Within vdW-DF2, Mg2ZnCdO4 (space group No. 12) is found to have a volume of the conventional unit cell of 180.5 Å³, a number of formula units Z of 2 and a volume per atom of 11.28 Å³.
Within DFT (PBEsol), Sc2In2AlN5 (space group No. 160) is found to have a volume of the conventional unit cell (hexagonal axes) of 335.1 Å³ and a number of formula units Z of 3.
Cd5SSe3Te (space group R3m) was studied in PET-MAD-S 1.6 (machine-learned potential), where its volume of the conventional unit cell (hexagonal axes) equals 878.6 Å³ and its number of formula units Z equals 3.
Within SevenNet-0 (machine-learned potential), MnCoFe4O8 (space group No. 216) is found to have a volume of the conventional unit cell (56 atoms) of 639.3 Å³.
NbWSi (space group No. 69) was studied in DFT (PBEsol), where its volume of the conventional unit cell equals 361.5 Å³ and its number of formula units Z equals 8.
RbTlMgCl6 (space group No. 149) was studied in r2SCAN+rVV10, where its volume of the conventional unit cell (9 atoms) equals 270.8 Å³ and its volume per atom equals 30.09 Å³.
beta-RbCuC2 was studied in DFT (PBEsol), where its volume of the conventional unit cell equals 96.61 Å³ and its number of atoms in the cell equals 4.
SrRhF8 (space group No. 2) was studied in DFT (r2SCAN), where its volume of the conventional unit cell (10 atoms) equals 151.0 Å³ and its volume per atom equals 15.10 Å³.
PtGe (space group No. 194) was studied in DFT (PBEsol), where its volume of the conventional unit cell equals 67.75 Å³ and its number of atoms in the cell equals 4.
Y5PdTe4 (space group I4/m) was studied in r2SCAN+SOC, where its volume of the conventional unit cell equals 574.8 Å³ and its number of atoms in the cell equals 20.
CrB-type YbSi was studied in DFT (r2SCAN) (remark: doubtful), where its volume of the conventional unit cell equals 174.2 Å³ and its number of formula units Z equals 4.
Within DFT (r2SCAN), LiYW2O8 (space group No. 13) is found to have a volume of the conventional unit cell of 291.8 Å³, a number of formula units Z of 2 and a volume per atom of 12.16 Å³.
Within DFT (r2SCAN), BaCu2As2 (space group No. 123) is found to have a volume of the conventional unit cell (5 atoms) of 104.7 Å³.
Sc2MnS (space group No. 63) was studied in DFT (PBEsol), where its volume of the conventional unit cell equals 273.9 Å³ and its number of formula units Z equals 4.
Mo4W5 (space group No. 12) was studied in DFT (PBEsol), where its volume of the conventional unit cell equals 280.0 Å³ and its number of formula units Z equals 2.
Zr2GeSiO8 (space group No. 82) was studied in rigid-ion Morse (force field), where its volume of the conventional unit cell equals 245.9 Å³ and its number of formula units Z equals 2.